With r2SCAN meta-GGA, we obtain for Ta2N3 (space group Immm) a mean atomic volume of 12 Å^3/atom.

Calculations on monoclinic ordered HgMnS1.5Te0.5 (space group Pm, No. 6) with DFT (PBEsol) yield a mean atomic volume of 23 Å^3/atom.